First-principles data

compound; symmetry; method; result
Ce2CmO6; P-3m1; r2SCAN meta-GGA; "imaginary part of the interband dielectric function at 0.5 eV 0.90; imaginary part of the interband dielectric function at 0.75 eV 0.35; imaginary part of the interband dielectric function at 1 eV 0.51; imaginary part of the interband dielectric function at 1.25 eV 0.82; imaginary part of the interband dielectric function at 1.5 eV 1.1; imaginary part of the interband dielectric function at 2 eV 2.7"
Zr6Bi2P; P-62m, No. 189; r2SCAN meta-GGA; "imaginary part of the interband dielectric function at 3 eV 13; imaginary part of the interband dielectric function at 5 eV 7.7"
Pd3PtGe4; Pm, No. 6; r2SCAN meta-GGA; "imaginary part of the interband dielectric function at 3 eV 15; imaginary part of the interband dielectric function at 5 eV 9.7"
V2Cr2C3; C2/m, No. 12; r2SCAN meta-GGA; "imaginary part of the interband dielectric function at 0.5 eV 94; imaginary part of the interband dielectric function at 0.75 eV 40; imaginary part of the interband dielectric function at 1 eV 46; imaginary part of the interband dielectric function at 1.25 eV 32; imaginary part of the interband dielectric function at 1.5 eV 25; imaginary part of the interband dielectric function at 2 eV 21"